First-principles data

* BaPtBi (P-6m2, #187), neutral barium vacancy (V_Ba), Ba-rich regime: DFT-r2SCAN formation energy E_f 4.18 eV
* MgSc2Al9 (P4/mmm, #123), neutral antisite scandium on the magnesium sublattice (Sc_Mg), 48-atom cell, chemical potentials of the pure elements: OFR2 (remark: doubtful: it includes the strain energy of another functional's geometry) formation energy E_f -1.96 eV